crystal	space group	theory	result
Sr$_2$YSbO$_6$	No. 148	r2SCAN meta-GGA	unsigned quadrupole coupling constant (QCC) of O 4.07 MHz; highest nuclear quadrupole resonance frequency of oxygen 1.21 MHz
Ba$_2$In(OH)$_7$	No. 15	r2SCAN meta-GGA	unsigned quadrupole coupling constant (QCC) of In 164 MHz; highest nuclear quadrupole resonance frequency of indium 26.2 MHz
Sr$_6$CuBi$_2$	No. 189	r²SCAN+rVV10	unsigned quadrupole coupling constant (QCC) of Bi 7.00 MHz; highest nuclear quadrupole resonance frequency of bismuth 1.17 MHz
CuScCl4	C2/c	r²SCAN+rVV10	unsigned quadrupole coupling constant (QCC) of Sc 2.18 MHz; highest nuclear quadrupole resonance frequency of scandium 0.448 MHz
TlAgBaCl6	P312	r²SCAN+rVV10	unsigned quadrupole coupling constant (QCC) of Ba 4.62 MHz; highest nuclear quadrupole resonance frequency of barium 2.31 MHz; main component V$_{zz}$ of the EFG tensor at Cl 12.1 ×10²¹ V/m²; asymmetry parameter of the electric field gradient at Cl 0.52; unsigned quadrupole coupling constant (QCC) of Cl 23.9 MHz; highest nuclear quadrupole resonance frequency of chlorine 12.5 MHz
La$_2$Bi$_2$O$_7$	No. 227	r2SCAN meta-GGA	unsigned quadrupole coupling constant (QCC) of Bi 193 MHz; highest nuclear quadrupole resonance frequency of bismuth 32.2 MHz
LaRh5Ge2	Immm	r2SCAN meta-GGA	unsigned quadrupole coupling constant (QCC) of Ge 34.6 MHz; highest nuclear quadrupole resonance frequency of germanium 5.68 MHz
PdGa$_2$I$_6$Br$_2$	No. 12	r²SCAN+rVV10	unsigned quadrupole coupling constant (QCC) of Br 328 MHz; highest nuclear quadrupole resonance frequency of bromine 164 MHz
Cs$_2$TaSI$_5$	No. 107	r²SCAN+rVV10	unsigned quadrupole coupling constant (QCC) of Ta 2099 MHz; highest nuclear quadrupole resonance frequency of tantalum 450 MHz; main component V$_{zz}$ of the EFG tensor at S -7.42 ×10²¹ V/m²; asymmetry parameter of the electric field gradient at S 0.00; unsigned quadrupole coupling constant (QCC) of S 12.4 MHz; highest nuclear quadrupole resonance frequency of sulfur 6.22 MHz
CaCuSi$_2$	No. 63	r2SCAN meta-GGA	unsigned quadrupole coupling constant (QCC) of Cu 13.0 MHz; highest nuclear quadrupole resonance frequency of copper 6.72 MHz
Sr2Ni2Cu	Immm	r2SCAN meta-GGA	unsigned quadrupole coupling constant (QCC) of Ni 14.1 MHz; highest nuclear quadrupole resonance frequency of nickel 7.07 MHz; main component V$_{zz}$ of the EFG tensor at Cu -4.38 ×10²¹ V/m²; asymmetry parameter of the electric field gradient at Cu 0.82; unsigned quadrupole coupling constant (QCC) of Cu 23.3 MHz; highest nuclear quadrupole resonance frequency of copper 12.9 MHz
Sr$_2$BiMnS$_5$	No. 36	r2SCAN meta-GGA	unsigned quadrupole coupling constant (QCC) of Mn 69.7 MHz; highest nuclear quadrupole resonance frequency of manganese 19.8 MHz
calcium titanate-type magnesium aluminate	-	r2SCAN meta-GGA	unsigned quadrupole coupling constant (QCC) of Al 6.68 MHz; highest nuclear quadrupole resonance frequency of aluminum 1.96 MHz
MnRhPdGe	No. 119	r2SCAN meta-GGA	unsigned quadrupole coupling constant (QCC) of Ge 3.95 MHz; highest nuclear quadrupole resonance frequency of germanium 0.658 MHz
SrCu$_2$In$_5$	No. 71	r2SCAN meta-GGA	unsigned quadrupole coupling constant (QCC) of Cu 5.95 MHz; highest nuclear quadrupole resonance frequency of copper 3.00 MHz
SrGa$_2$Te$_4$	No. 87	r²SCAN+rVV10	unsigned quadrupole coupling constant (QCC) of Ga 0.471 MHz; highest nuclear quadrupole resonance frequency of gallium 0.236 MHz; main component V$_{zz}$ of the EFG tensor at Te -34.5 ×10²¹ V/m²; asymmetry parameter of the electric field gradient at Te 0.27